monoclinic ScIr2Co (C2/m, No. 12) was studied in BEEF-vdW, where its unit cell volume (Z = 2) equals 117.0 Å³ and its volume per atom equals 14.62 Å³.

Within r2SCAN+U, orthorhombic Li2FeF4 (Cmmm, No. 65) is found to have a conventional cell volume (14 atoms) of 134.8 Å³.

monoclinic RuPS (P21/c, No. 14) was studied in DFT-HSE06, where its unit cell volume equals 175.9 Å³, its number of formula units Z equals 4 and its volume per atom equals 14.66 Å³.

Within optB88-vdW, cubic FeRu (Fd-3m, No. 227) (remark: not the ground state) is found to have a volume of the conventional unit cell of 409.3 Å³ and a number of formula units Z of 16.

orthorhombic K2CuNbS4 (Fddd, No. 70) was studied in r2SCANh, where its cell volume (64 atoms) equals 1700 Å³.

tetragonal YIrP (I41md, No. 109) was studied in DFT-r2SCAN, where its cell volume (Z = 4) equals 223.8 Å³.

orthorhombic MnSeAt (Pmmn, No. 59) was studied in r2SCAN+rVV10, where its volume of the conventional unit cell equals 174.6 Å³ and its number of atoms in the cell equals 6.

Within DFT-HSE06, orthorhombic MgZr3Cu2NiAl2 (Amm2, No. 38) is found to have a cell volume V of 303.5 Å³, a number of formula units Z of 2 and a volume per atom of 16.86 Å³.

Within PET-OMat-S (machine-learned potential), tetragonal K2N3Br (P4/mbm, No. 127) is found to have a unit cell volume (Z = 2) of 273.2 Å³ and a volume per atom of 22.76 Å³.

trigonal Co8O9 (P-31m, No. 162) was studied in r2SCAN+U, where its volume of the unit cell (Z = 1) equals 163.5 Å³.

orthorhombic SrPbZr2O6 (Pmm2, No. 25) was studied in DFT-PBE, where its cell volume V equals 147.2 Å³ and its number of atoms in the cell equals 10.

cubic Fe3AlB (Pm-3m, No. 221) was studied in MS2 (remark: doubtful), where its unit cell volume equals 54.04 Å³ and its number of atoms in the cell equals 5.